DFT results

Q: What does DFT-PBE give for a (1 0 0)-oriented Hg5Se2Te3 surface in Imm2, No. 44 (film thickness 6.9 Å)?
A: The surface energy σ is 0.13 J/m^2.